r²SCAN with HSE06 band edges predicts that an O interstitial (O_i) in Sm2O2(CN2) (space group P-3m1) has a zero-phonon energy for electron capture at a centre of charge 0 of 2.98 eV and a relaxation energy for electron capture in charge state 0 of 2.92 eV.
r²SCAN with HSE06 band edges predicts that a F-on-O substitution (F_O) in wolframite-type GaTaO4 (4g site at (0.23, 0.11, 0.92)) has a zero-phonon transition energy for hole capture by the q = 0 defect of 4.32 eV, a Franck–Condon relaxation energy on hole trapping by the 0 charge state of 1.12 eV, a mean phonon energy ħω for hole capture at q = 0 of 69 meV, a lower bound on the HR factor for hole capture at charge 0 of 16.3, a classical barrier ΔEb for non-radiative hole capture in the 0 charge state of 2.28 eV and a luminescence band maximum for radiative capture of a hole by the defect with charge 0 of 3.20 eV.
r²SCAN with HSE06 band edges gives a S interstitial (S_i) in normal spinel MgIn2S4 (remark: further charges may be stable) a zero-phonon energy for electron capture at a centre of charge +1 of 1.75 eV, a relaxation energy for electron capture in charge state +1 of 0.51 eV, a mean phonon energy ħω for electron capture at q = +1 of 30 meV, a Huang–Rhys factor S (lower bound, electron capture, q = +1) of 17.2, a classical activation energy for non-radiative electron capture by a centre of charge +1 of 0.76 eV and an Eem (radiative e⁻ capture, initial charge +1) of 1.24 eV.
r²SCAN with HSE06 band edges gives a Si interstitial (Si_i) in SiC (space group P3m1) (remark: further charges may be stable) a zero-phonon transition energy for hole capture by the q = +3 defect of 1.35 eV, a Franck–Condon relaxation energy on hole trapping by the +3 charge state of 0.16 eV, a mean phonon energy ħω for hole capture at q = +3 of 84 meV, a lower bound on the HR factor for hole capture at charge +3 of 2.0, a classical barrier ΔEb for non-radiative hole capture in the +3 charge state of 2.14 eV and a luminescence band maximum for radiative capture of a hole by the defect with charge +3 of 1.19 eV.
r²SCAN with HSE06 band edges predicts that a Ni-on-Sr substitution (Ni_Sr) in Ba5SrO6 (space group C2/m) has a zero-phonon transition energy for hole capture by the q = -1 defect of 2.41 eV, a Franck–Condon relaxation energy on hole trapping by the -1 charge state of 1.53 eV, a luminescence band maximum for radiative capture of a hole by the defect with charge -1 of 0.89 eV and a PL band width W(300 K) for hole capture by the -1 state of 0.69 eV.
r²SCAN+rVV10 with HSE06 band edges gives a Ti-on-Al substitution (Ti_Al) in Al2Se3 (space group Cc) (on the 4a site, fractional coordinates 0.03, 0.25, 0.5) a zero-phonon energy for electron capture at a centre of charge +1 of 1.89 eV, a relaxation energy for electron capture in charge state +1 of 0.31 eV, a mean phonon energy ħω for electron capture at q = +1 of 33 meV, a Huang–Rhys factor S (lower bound, electron capture, q = +1) of 9.4, a classical activation energy for non-radiative electron capture by a centre of charge +1 of 1.98 eV and an Eem (radiative e⁻ capture, initial charge +1) of 1.57 eV.
r²SCAN with HSE06 band edges gives a vacancy on the O sublattice (V_O) in B-type Dy2O3 (Wyckoff site 4i, x = 0.03, y = 0, z = 0.66) a zero-phonon transition energy for hole capture by the q = +1 defect of 3.67 eV, a Franck–Condon relaxation energy on hole trapping by the +1 charge state of 1.33 eV, a mean phonon energy ħω for hole capture at q = +1 of 41 meV, a lower bound on the HR factor for hole capture at charge +1 of 32.1, a classical barrier ΔEb for non-radiative hole capture in the +1 charge state of 1.04 eV and a luminescence band maximum for radiative capture of a hole by the defect with charge +1 of 2.35 eV.
r²SCAN with HSE06 band edges gives a W-on-Ta substitution (W_Ta) in Dion–Jacobson CsBa2Ta3O10 (Wyckoff position 2h (0.5, 0.5, 0.21)) (remark: further charges may be stable) a zero-phonon transition energy for hole capture by the q = 0 defect of 2.93 eV, a Franck–Condon relaxation energy on hole trapping by the 0 charge state of 0.98 eV, a mean phonon energy ħω for hole capture at q = 0 of 83 meV, a lower bound on the HR factor for hole capture at charge 0 of 11.8, a classical barrier ΔEb for non-radiative hole capture in the 0 charge state of 0.97 eV and a luminescence band maximum for radiative capture of a hole by the defect with charge 0 of 1.95 eV.
r²SCAN with HSE06 band edges predicts that a N-on-O substitution (N_O) in NaLi3SiO4 (space group I4_1/a) (Wyckoff site 16f, x = 0.05, y = 0.42, z = 0.7) has a zero-phonon energy for electron capture at a centre of charge 0 of 3.31 eV, a relaxation energy for electron capture in charge state 0 of 1.31 eV, a mean phonon energy ħω for electron capture at q = 0 of 80 meV, a Huang–Rhys factor S (lower bound, electron capture, q = 0) of 16.4, a classical activation energy for non-radiative electron capture by a centre of charge 0 of 0.77 eV and an Eem (radiative e⁻ capture, initial charge 0) of 2.00 eV.
r²SCAN with HSE06 band edges predicts that a Li-on-Sr substitution (Li_Sr) in Sr2GaSbO6 (space group I4/m) (remark: further charges may be stable) has a zero-phonon energy for electron capture at a centre of charge 0 of 2.44 eV, a relaxation energy for electron capture in charge state 0 of 1.00 eV, a mean phonon energy ħω for electron capture at q = 0 of 55 meV, a Huang–Rhys factor S (lower bound, electron capture, q = 0) of 18.2, a classical activation energy for non-radiative electron capture by a centre of charge 0 of 0.52 eV and an Eem (radiative e⁻ capture, initial charge 0) of 1.44 eV.
r²SCAN+rVV10 with HSE06 band edges gives a Ho-on-In substitution (Ho_In) in ZnIn2TeSe3 (space group P1) (on the 1a site, fractional coordinates 0.26, 0.77, 0.51) a zero-phonon energy for electron capture at a centre of charge +1 of 1.45 eV, a relaxation energy for electron capture in charge state +1 of 0.81 eV, an Eem (radiative e⁻ capture, initial charge +1) of 0.64 eV and an emission linewidth at 300 K for electron capture by the +1 charge state of 0.49 eV.
r²SCAN+rVV10 with HSE06 band edges gives a P-on-S substitution (P_S) in RhSF (space group P3m1) a zero-phonon transition energy for hole capture by the q = -1 defect of 1.07 eV, a Franck–Condon relaxation energy on hole trapping by the -1 charge state of 0.37 eV, a mean phonon energy ħω for hole capture at q = -1 of 28 meV, a lower bound on the HR factor for hole capture at charge -1 of 13.5, a classical barrier ΔEb for non-radiative hole capture in the -1 charge state of 0.33 eV and a luminescence band maximum for radiative capture of a hole by the defect with charge -1 of 0.70 eV.
r²SCAN with HSE06 band edges gives interstitial H in BiZn2VO6 (space group P-1) a zero-phonon transition energy for hole capture by the q = 0 defect of 3.09 eV, a Franck–Condon relaxation energy on hole trapping by the 0 charge state of 0.78 eV, a mean phonon energy ħω for hole capture at q = 0 of 77 meV, a lower bound on the HR factor for hole capture at charge 0 of 10.2, a classical barrier ΔEb for non-radiative hole capture in the 0 charge state of 1.70 eV and a luminescence band maximum for radiative capture of a hole by the defect with charge 0 of 2.31 eV.
r²SCAN with HSE06 band edges predicts that a N-on-S substitution (N_S) in Cu2MgSiS4 (space group I-42m) (remark: further charges may be stable) has a zero-phonon energy for electron capture at a centre of charge 0 of 2.20 eV, a relaxation energy for electron capture in charge state 0 of 0.22 eV, a mean phonon energy ħω for electron capture at q = 0 of 52 meV, a classical activation energy for non-radiative electron capture by a centre of charge 0 of 4.50 eV, an Eem (radiative e⁻ capture, initial charge 0) of 1.98 eV and an emission linewidth at 300 K for electron capture by the 0 charge state of 0.29 eV.
r²SCAN with HSE06 band edges gives a Si antisite on the P site (Si_P) in KSi2P3 (space group C2/c) (Wyckoff site 8f, x = 0.13, y = 0.19, z = 0.32) a zero-phonon transition energy for hole capture by the q = -1 defect of 1.03 eV, a Franck–Condon relaxation energy on hole trapping by the -1 charge state of 0.38 eV, a mean phonon energy ħω for hole capture at q = -1 of 31 meV, a lower bound on the HR factor for hole capture at charge -1 of 12.4, a classical barrier ΔEb for non-radiative hole capture in the -1 charge state of 0.27 eV and a luminescence band maximum for radiative capture of a hole by the defect with charge -1 of 0.65 eV.
DD-RSH-CAM predicts that a vacancy on the O sublattice (v_O) in wakefieldite (YVO4) (remark: further charges may be stable) has a zero-phonon energy for electron capture at a centre of charge +2 of 3.88 eV, a mean phonon energy ħω for electron capture at q = +2 of 65 meV and an emission linewidth at 300 K for electron capture by the +2 charge state of 0.86 eV.
r²SCAN+rVV10 with HSE06 band edges predicts that a Te antisite on the Cd site (Te_Cd) in ordered Hg0.25Cd0.75Te (space group I-42m) (Wyckoff position 2b at (0, 0, 0.5)) has a zero-phonon energy for electron capture at a centre of charge +1 of 0.74 eV, a relaxation energy for electron capture in charge state +1 of 0.39 eV, a mean phonon energy ħω for electron capture at q = +1 of 12 meV, a Huang–Rhys factor S (lower bound, electron capture, q = +1) of 31.9, a classical activation energy for non-radiative electron capture by a centre of charge +1 of 0.08 eV and an Eem (radiative e⁻ capture, initial charge +1) of 0.34 eV.
r²SCAN with HSE06 band edges gives a Si antisite on the Be site (Si_Be) in Cu2BeSiS4 (space group I-42m) (remark: further charges may be stable) a zero-phonon energy for electron capture at a centre of charge +1 of 1.42 eV, a relaxation energy for electron capture in charge state +1 of 0.61 eV, an Eem (radiative e⁻ capture, initial charge +1) of 0.80 eV and an emission linewidth at 300 K for electron capture by the +1 charge state of 0.45 eV.
r²SCAN+rVV10 with HSE06 band edges predicts that a P-on-S substitution (P_S) in CdI2-type HfS2 has a zero-phonon energy for electron capture at a centre of charge 0 of 1.27 eV, a relaxation energy for electron capture in charge state 0 of 0.50 eV, a mean phonon energy ħω for electron capture at q = 0 of 25 meV, a Huang–Rhys factor S (lower bound, electron capture, q = 0) of 20.1, a classical activation energy for non-radiative electron capture by a centre of charge 0 of 0.30 eV and an Eem (radiative e⁻ capture, initial charge 0) of 0.77 eV.
r²SCAN with HSE06 band edges predicts that a vacancy on the O sublattice (V_O) in Ag2TeO3 (space group P2_1/c) (at (0.14, 0.61, 0.63) on a 4e lattice site) (remark: further charges may be stable; From another starting structure this defect rearranged the whole cell, so a lower form exists, its energies are upper limits, and its levels may be wrong) has a zero-phonon energy for electron capture at a centre of charge +1 of 2.00 eV, a relaxation energy for electron capture in charge state +1 of 0.46 eV, a mean phonon energy ħω for electron capture at q = +1 of 42 meV, a classical activation energy for non-radiative electron capture by a centre of charge +1 of 1.31 eV, an Eem (radiative e⁻ capture, initial charge +1) of 1.55 eV and an emission linewidth at 300 K for electron capture by the +1 charge state of 0.40 eV.
HSE predicts that Br on Se's site in orthorhombic SiSe2 (space group Ibam) has a zero-phonon transition energy for hole capture by the q = 0 defect of 1.60 eV, a Franck–Condon relaxation energy on hole trapping by the 0 charge state of 1.05 eV, a mean phonon energy ħω for hole capture at q = 0 of 20 meV, a lower bound on the HR factor for hole capture at charge 0 of 53.2 and a classical barrier ΔEb for non-radiative hole capture in the 0 charge state of 0.07 eV.
r²SCAN with HSE06 band edges gives a Co-on-Ge substitution (Co_Ge) in K3Ge(OH)S3·H2O (space group P-1) a zero-phonon energy for electron capture at a centre of charge 0 of 2.46 eV, a relaxation energy for electron capture in charge state 0 of 0.57 eV, a mean phonon energy ħω for electron capture at q = 0 of 90 meV, a classical activation energy for non-radiative electron capture by a centre of charge 0 of 1.58 eV and an Eem (radiative e⁻ capture, initial charge 0) of 1.89 eV.
r²SCAN+rVV10 with HSE06 band edges gives a vacancy on the Zn sublattice (V_Zn) in BaZnSnS4 (space group Fdd2) (Wyckoff position 16b at (0.07, 0.13, 0.21)) (remark: further charges may be stable) a zero-phonon energy for electron capture at a centre of charge -1 of 1.75 eV, a relaxation energy for electron capture in charge state -1 of 0.59 eV, a mean phonon energy ħω for electron capture at q = -1 of 28 meV, a Huang–Rhys factor S (lower bound, electron capture, q = -1) of 21.3, a classical activation energy for non-radiative electron capture by a centre of charge -1 of 0.57 eV and an Eem (radiative e⁻ capture, initial charge -1) of 1.16 eV.
r²SCAN with HSE06 band edges gives a vacancy on the Ca sublattice (V_Ca) in Ba2CaTeO6 (space group Fm-3m) a zero-phonon energy for electron capture at a centre of charge -1 of 4.05 eV, a relaxation energy for electron capture in charge state -1 of 1.34 eV, a mean phonon energy ħω for electron capture at q = -1 of 52 meV, a Huang–Rhys factor S (lower bound, electron capture, q = -1) of 25.7, a classical activation energy for non-radiative electron capture by a centre of charge -1 of 1.37 eV and an Eem (radiative e⁻ capture, initial charge -1) of 2.71 eV.